Calculated properties

| formula | symmetry | theory | result |
|---|---|---|---|
| ScAgSi (scandium silver silicide) | P-6m2, No. 187 | PBEsol | direction-averaged ρλ 13.47 10⁻¹⁶ Ω m²; resistivity–mean free path product in the basal plane 16.86 10⁻¹⁶ Ω m²; product of resistivity and electron mean free path along the c direction 9.612 10⁻¹⁶ Ω m²; polycrystalline Poisson's ratio ν (Hill average) 0.265; longitudinal acoustic velocity (polycrystalline average) 5.746 km/s; isotropic aggregate VS 3.249 km/s |
| intermetallic BaIrNiAu | R3m, No. 160 | PBEsol | direction-averaged ρλ 19.82 10⁻¹⁶ Ω m²; resistivity–mean free path product in the basal plane 14.09 10⁻¹⁶ Ω m²; product of resistivity and electron mean free path along the c direction 106.4 10⁻¹⁶ Ω m²; polycrystalline Poisson's ratio ν (Hill average) 0.347 |